DFT results

V6In2N (Fm-3m); HSE06; unit cell volume 486.1 Å³; number of atoms in the cell 36
rhombohedral AsSe (arsenic monoselenide) (R-3m); vdW-DF3-opt2; unit cell volume (hexagonal axes, 6 atoms) 130.3 Å³
TiCu4 (Pnma); r2SCAN; unit cell volume (Z = 4) 246.6 Å³
hexagonal Mn5Ta (P-62m); SevenNet-0 (machine-learned potential); unit cell volume 72.94 Å³; number of atoms in the cell 6